Simulation summary

K₂AuP (space group Cmcm, No. 63) | PBE+D3(BJ) | unit cell volume 427.2 Å³ | number of atoms in the cell 16
black phosphorus (P) | rVV10 | volume of the unit cell 163.4 Å³ | number of atoms in the cell 8
KAgH3 (space group I4/mmm) | HSEsol | volume of the conventional unit cell (Z = 4) 267.8 Å³ | volume per atom 13.39 Å³
Cu2MgSiTe4 (space group I-42m) | r2SCAN+rVV10 | volume of the conventional unit cell (Z = 2) 438.9 Å³ | volume per atom 27.43 Å³
BaSrSeSO8 (space group P3m1) | PBEsol | unit cell volume (12 atoms) 210.9 Å³ | volume per atom 17.58 Å³
tetragonal TlInSe₂ (space group I4/mcm, No. 140) | PBEsol | unit cell volume (16 atoms) 434.4 Å³
Nd₃Th₄N₇ (space group R3, No. 146) | PBEsol | unit cell volume (hexagonal axes) 704.8 Å³ | number of formula units Z 3
SrCaIn₂Al₂TeSe₇ (space group P1, No. 1) | PET-MAD-S 1.6+D3(BJ) (machine-learned potential) | unit-cell volume (14 atoms) 393.8 Å³
CuPt-ordered Ga₂PAs | GFN1-xTB (tight binding) | conventional cell volume (hexagonal axes) 277.8 Å³ | number of atoms in the cell 12
MgZnSe₂ (space group P3m1, No. 156) | LDA | unit-cell volume 95.16 Å³ | number of formula units Z 1 | volume per atom 23.79 Å³
ErAc₂ScO₆ (space group P2₁/c, No. 14) | r2SCAN | volume of the unit cell 295.4 Å³ | number of atoms in the cell 20 | volume per atom 14.77 Å³
Au₄Ge (space group I4/m, No. 87) | PET-OMAD-S (machine-learned potential) | volume of the conventional unit cell 171.6 Å³ | number of formula units Z 2
CuAgB2F10 (space group P4) | r2SCAN | volume of the conventional unit cell (14 atoms) 164.2 Å³ | volume per atom 11.73 Å³
BaAgZnAl2 (space group Imm2) | PBEsol | volume of the unit cell 224.5 Å³ | number of atoms in the cell 10
EuFe₆Ge₄Si₂ (space group Cmcm, No. 63) | PBE+U | volume of the conventional unit cell (52 atoms) 718.6 Å³
Al₃GaAsSb₃ (space group Pmm2, No. 25) | PBEsol | volume of the conventional unit cell 219.3 Å³ | number of atoms in the cell 8
HfZr₂Ni₃Al₃ (space group Amm2, No. 38) | PET-OMat-S (machine-learned potential) | unit cell volume 285.9 Å³ | number of formula units Z 2
Hf₂Ti₂CN (space group Cmmm, No. 65) | PBE | conventional cell volume (Z = 2) 172.6 Å³ | volume per atom 14.38 Å³
CdPo (space group F4̄3m, No. 216) | SCAN+rVV10 | unit cell volume (8 atoms) 293.6 Å³
Mn₃Cr₃Nb₂O₁₆ (space group P1, No. 1) | r2SCAN+U | conventional cell volume (24 atoms) 266.9 Å³
TaMo₂SnS₈ (space group P6̄m2, No. 187) | PBE+D3(BJ) | unit cell volume 224.7 Å³ | number of formula units Z 1
SrNiF₆ (space group R3̄, No. 148) | HSE06 | unit cell volume (hexagonal axes, 24 atoms) 297.4 Å³
AlI₅ (space group P6₃/mcm, No. 193) | rev-vdW-DF2 | unit cell volume (Z = 2) 509.0 Å³
EuZn₂Si₂ (space group I4/mmm, No. 139) | r2SCAN | cell volume V 181.8 Å³ | number of atoms in the cell 10